- CaTcCl6 (C2/m, #12): HSE calculated band gap 3.14 eV
- ScNbSnC (P6_3mc, #186): HSE calculated band gap 0.00 eV
- Co4Ga3Al (R-3m, #166), pressure: 1.5 GPa: GGA-PBEsol calculated band gap 0.00 eV
- YScMgCo (P4mm, #99): r²SCAN calculated band gap 0.00 eV